Calculated properties

monoclinic Sr-In-Ga compound Sr₃In₄Ga₂ (space group C2/m, monoclinic) | r2SCAN meta-GGA | C44 29.3 GPa | C55 20.0 GPa | C66 34.0 GPa | C15 0.3 GPa | C25 -4.4 GPa | C35 -11.3 GPa